DFT results

GGA-PBEsol predicts that RuAsS in P21 has a unit cell volume (12 atoms) of 191.2 Å³.
r²SCAN+rVV10 gives LiBa2Rh in R3m a unit cell volume (hexagonal axes, 12 atoms) of 422.0 Å³ and a volume per atom of 35.17 Å³.
PET-OMAD-S (machine-learned potential) gives CdMg2ZnS3Se in Cm a unit cell volume of 367.9 Å³ and a number of formula units Z of 2.
r²SCAN gives Ba3InSe4Cl in I4/mcm a unit cell volume (Z = 4) of 1127 Å³ and a volume per atom of 31.31 Å³.